crystal; space group; system; functional; remark; surface electron affinity [eV]
Cd3BeTe4; P-43m, #215; (2 1 0) facet, outermost layer Be (out of CdBe), subsurface Te, half a layer of Cd and Te, from the bulk band edges; HSE; -; 3.49
TlPrMo2O8; P4/nnc, #126; (1 1 2) facet, outermost layer O, subsurface O, from the bulk band edges; HSE; 4f levels left out; 3.09